Computed values

compound	space group	system	method	remark	result
InGa3Sb2As2	R3m	-	vdW-DF2	-	density of states within about 0.2 eV of the Fermi level 0.066 states/eV per atom
L12 Pt₃Ag	-	-0.5% [110] uniaxial strain	SCAN	doubtful	density of states within about 0.2 eV of the Fermi level 0.857 states/eV per atom
Ir1 Pd1 Rh1	#164	-	r2SCAN+SOC	-	density of states within about 0.2 eV of the Fermi level 1.243 states/eV per atom
In3 Sc1	#139	fixed YIn₃ cell	HSE06 hybrid DFT	-	density of states within about 0.2 eV of the Fermi level 0.490 states/eV per atom; mean Fermi velocity 8.146 10⁵ m/s
Cr1 Sb2 Ti6	#38	external pressure of 6 GPa	DFT (PBEsol)	doubtful: the average over energy may be far from the value at the Fermi level itself, and can even change the other way	density of states within about 0.2 eV of the Fermi level 1.074 states/eV per atom
HfTi3MoC5	R3m	-	vdW-DF-C09	-	density of states within about 0.2 eV of the Fermi level 0.270 states/eV per atom
Ag4 Nb1	#87	under biaxial strain of -3% in the (001) plane	BEEF-vdW	-	density of states within about 0.2 eV of the Fermi level 0.945 states/eV per atom; energy relative to the unstrained cell 9.831 meV/atom; mean in-plane stress, positive in tension -3.383 GPa
ordered Sn₁.₅Si₁.₅Pb	#38	external pressure of 2 GPa	DFT-LDA	-	density of states within about 0.2 eV of the Fermi level 0.130 states/eV per atom
Ti₂CF₂ MXene	-	-	r2SCAN meta-GGA	-	density of states within about 0.2 eV of the Fermi level 0.354 states/eV per atom
Cr1 Hf1 N1	#129	ε = +2% along [001], all other strain components zero	rev-vdW-DF2	-	density of states within about 0.2 eV of the Fermi level 0.518 states/eV per atom
La2 Pt3 Sb4 Zn1	#115	-	SOGGA	-	density of states within about 0.2 eV of the Fermi level 0.258 states/eV per atom
Ni2 Pt1 Ti2	#127	-	r2SCAN meta-GGA	-	density of states within about 0.2 eV of the Fermi level 0.583 states/eV per atom